| crystal | symmetry | case | method | remark | result |
|---|---|---|---|---|---|
| K2NiF4-type C2S | - | N_O, Wyckoff 4c, x = 0, y = 0.5, z = 0, in the chemical potential limit that most favors the defect | r2SCAN with HSE06 band edges | - | E_form at the VBM (q = 0) 1.95 eV; E_form at the VBM (q = -1) 4.24 eV |
| zinc gallium oxide (ZnGa2O4) | No. 74 | Si_Ga, Wyckoff site 4e at 0, 0.25, 0.63, growth conditions giving the lowest defect formation energy | r2SCAN with HSE06 band edges | - | E_form at the VBM (q = +1) -1.97 eV; E_form at the VBM (q = 0) 1.37 eV |
| silver indium tungsten oxide (AgInW2O8) | No. 13 | N_O, 4g position, fractional coordinates 0.38, 0.12, 0.9, growth environment where the defect forms most readily | r2SCAN with HSE06 band edges | - | E_form at the VBM (q = +1) 4.04 eV; E_form at the VBM (q = 0) 4.46 eV; E_form at the VBM (q = -1) 5.29 eV |
| I-Cu2WS4 | I-42m | interstitial Cu, in the growth that favours it most | r2SCAN+rVV10 with HSE06 band edges | - | E_form at the VBM (q = +1) -0.30 eV; E_form at the VBM (q = 0) 1.45 eV |
| ZnBeTe2 | Pmn21 | interstitial H, in the growth that favours it most | r2SCAN+rVV10 with HSE06 band edges | - | E_form at the VBM (q = +1) 1.57 eV; E_form at the VBM (q = -1) 2.44 eV |
| monoclinic BIT | - | V_O, 2a position (0.57, 0.46, 0.67), optimal growth conditions for forming this defect | r2SCAN with HSE06 band edges | further charges may be stable | E_form at the VBM (q = +2) -3.27 eV; E_form at the VBM (q = +1) -0.10 eV; E_form at the VBM (q = 0) 2.65 eV |
| chalcopyrite copper aluminum sulfide | - | N_S, in the growth limit that most favours this defect | r2SCAN with HSE06 band edges | - | E_form at the VBM (q = 0) 1.80 eV; E_form at the VBM (q = -1) 2.81 eV |
| MgHgSn2As4 | No. 82 | Sb_Sn, 2d site at (0, 0.5, 0.75), at the chemical potential limit giving the lowest defect formation energy | r2SCAN+rVV10 with HSE06 band edges | - | E_form at the VBM (q = +1) 0.23 eV; E_form at the VBM (q = 0) 0.68 eV |
| Sr2MgBiSb | Cmc21 | La on Sr's site, site 4a at 0 0.03 0, in the growth that favours it most | r2SCAN+rVV10 with HSE06 band edges | - | E_form at the VBM (q = +1) -0.40 eV; E_form at the VBM (q = 0) 0.76 eV |
| C15H10Cl2O | No. 2 | V_C, Wyckoff position 2i (0.42, 0.48, 0.32), chemical potentials set by the decomposition products | r2SCAN+rVV10 with HSE06 band edges | - | E_form at the VBM (q = +1) 0.60 eV; E_form at the VBM (q = 0) 0.73 eV |
| Rb4Th2(P2Se6)3 | No. 2 | Br_Se, Wyckoff 2i, x = 0.27, y = 0.03, z = 0.98, growth conditions giving the defect its lowest formation energy | r2SCAN+rVV10 with HSE06 band edges | - | E_form at the VBM (q = +1) -0.09 eV; E_form at the VBM (q = 0) 1.14 eV; E_form at the VBM (q = -1) 2.15 eV |
| zinc telluride (ZnTe) | No. 216 | Cr_i, in the growth limit that most favours this defect | r2SCAN+rVV10 with HSE06 band edges | - | E_form at the VBM (q = +3) 1.11 eV; E_form at the VBM (q = +2) 0.43 eV; E_form at the VBM (q = +1) 0.63 eV |
| wurtzite AlN | P63mc | interstitial Mo, in the growth that favours it most | r2SCAN with HSE06 band edges | further charges may be stable | E_form at the VBM (q = +4) 0.91 eV; E_form at the VBM (q = +3) 1.65 eV; E_form at the VBM (q = +2) 3.89 eV; E_form at the VBM (q = +1) 6.38 eV; E_form at the VBM (q = 0) 10.12 eV |
| LiTa3O8 | No. 15 | Mn_Li, in the growth limit that most favours this defect | r2SCAN with HSE06 band edges | further charges may be stable | E_form at the VBM (q = +5) -9.37 eV; E_form at the VBM (q = +4) -8.98 eV; E_form at the VBM (q = +3) -8.67 eV; E_form at the VBM (q = +2) -6.77 eV; E_form at the VBM (q = +1) -4.39 eV |
| Ag2Al2Te3Se | No. 5 | Se_Al, in the growth limit that most favours this defect | r2SCAN+rVV10 with HSE06 band edges | - | E_form at the VBM (q = +1) 1.99 eV; E_form at the VBM (q = 0) 2.41 eV; E_form at the VBM (q = -1) 3.27 eV; E_form at the VBM (q = -2) 4.92 eV; E_form at the VBM (q = -3) 6.61 eV |
| Ba2ZnO3 | No. 15 | H_i, in the growth limit that most favours this defect | r2SCAN with HSE06 band edges | - | E_form at the VBM (q = +1) -1.23 eV; E_form at the VBM (q = -1) 4.51 eV |
| calcium scandium oxide (CaSc2O4) | No. 63 | Ca_Sc, in the growth limit that most favours this defect | r2SCAN with HSE06 band edges | further charges may be stable | E_form at the VBM (q = +1) 2.58 eV; E_form at the VBM (q = 0) 1.80 eV; E_form at the VBM (q = -1) 2.65 eV |
| Mg3SeS2 | No. 71 | Se_i, in the growth limit that most favours this defect | r2SCAN with HSE06 band edges | - | E_form at the VBM (q = +2) 1.73 eV; E_form at the VBM (q = 0) 2.52 eV |
| B2CS | No. 122 | S_C, in the growth limit that most favours this defect | r2SCAN with HSE06 band edges | further charges may be stable | E_form at the VBM (q = +2) 0.64 eV |
| ordered Hg0.5Cd0.5S | No. 31 | S_i, in the growth limit that most favours this defect | r2SCAN+rVV10 with HSE06 band edges | further charges may be stable | E_form at the VBM (q = +4) 0.71 eV; E_form at the VBM (q = +3) 0.25 eV; E_form at the VBM (q = +2) 0.47 eV; E_form at the VBM (q = +1) 0.69 eV; E_form at the VBM (q = 0) 1.24 eV |
| polar orthorhombic hafnium dioxide | No. 29 | C_O, 4a position (0.23, 0.96, 0.75), optimal growth conditions for forming this defect | r2SCAN with HSE06 band edges | - | E_form at the VBM (q = +4) -6.46 eV; E_form at the VBM (q = -1) 7.40 eV; E_form at the VBM (q = -2) 10.47 eV |
| Ba3Sn2 | No. 96 | V_Ba, 4a position (0.18, 0.18, 0), optimal growth conditions for forming this defect | r2SCAN with HSE06 band edges | - | E_form at the VBM (q = 0) 1.61 eV; E_form at the VBM (q = -1) 1.66 eV; E_form at the VBM (q = -2) 1.81 eV |
| SrMgSbF | P4/nmm | Sb on F's site, in the growth that favours it most | r2SCAN with HSE06 band edges | - | E_form at the VBM (q = +2) 2.04 eV; E_form at the VBM (q = +1) 2.67 eV; E_form at the VBM (q = 0) 3.38 eV; E_form at the VBM (q = -1) 4.86 eV; E_form at the VBM (q = -2) 6.76 eV |
| YSbSe3 | No. 11 | Sb_i, in the growth limit that most favours this defect | r2SCAN+rVV10 with HSE06 band edges | further charges may be stable | E_form at the VBM (q = +3) -0.31 eV; E_form at the VBM (q = +2) 0.85 eV; E_form at the VBM (q = +1) 1.04 eV; E_form at the VBM (q = 0) 1.69 eV; E_form at the VBM (q = -1) 2.58 eV |
| zircon-type terbium orthophosphate | - | V_O, in the growth limit that most favours this defect | r2SCAN with HSE06 band edges | further charges may be stable | E_form at the VBM (q = +2) -4.32 eV; E_form at the VBM (q = +1) -1.34 eV; E_form at the VBM (q = 0) 1.27 eV; E_form at the VBM (q = -1) 8.19 eV |
| γ-lithium metaborate | - | Gd_Li, in the growth limit that most favours this defect | r2SCAN with HSE06 band edges | - | E_form at the VBM (q = +2) -4.75 eV; E_form at the VBM (q = +1) 1.92 eV; E_form at the VBM (q = 0) 7.96 eV; E_form at the VBM (q = -1) 15.66 eV; E_form at the VBM (q = -2) 23.90 eV; E_form at the VBM (q = -3) 32.52 eV |
| antifluorite disodium selenide | - | Li_i, in the growth limit that most favours this defect | r2SCAN+rVV10 with HSE06 band edges | - | E_form at the VBM (q = +1) -1.73 eV; E_form at the VBM (q = 0) 1.23 eV |
| PbAs2O6 | No. 162 | Si_As, in the growth limit that most favours this defect | r2SCAN with HSE06 band edges | further charges may be stable | E_form at the VBM (q = +1) 2.44 eV; E_form at the VBM (q = 0) 2.19 eV; E_form at the VBM (q = -1) 2.38 eV |
| palladium(II) selenite (PdSeO3) | No. 11 | N_O, Wyckoff 2e, x = 0.29, y = 0.25, z = 0.94, equilibrated with the competing phases the compound would decompose into | r2SCAN+rVV10 with HSE06 band edges | - | E_form at the VBM (q = +1) 2.58 eV; E_form at the VBM (q = 0) 2.87 eV; E_form at the VBM (q = -1) 4.34 eV |
| potassium metaphosphate (KPO3) | No. 14 | Cl_O, Wyckoff site 4e at 0.27, 0.55, 0.03, growth conditions giving the lowest defect formation energy | r2SCAN with HSE06 band edges | - | E_form at the VBM (q = +1) -2.04 eV; E_form at the VBM (q = 0) 2.09 eV; E_form at the VBM (q = -1) 5.86 eV |
| MgCdZn2Te4 | No. 121 | Cd_Zn, in the growth limit that most favours this defect | r2SCAN+rVV10 with HSE06 band edges | - | E_form at the VBM (q = 0) -0.03 eV |
| Sr2CaP2 | No. 72 | La_Ca, in the growth limit that most favours this defect | r2SCAN+rVV10 with HSE06 band edges | further charges may be stable | E_form at the VBM (q = +1) -0.13 eV |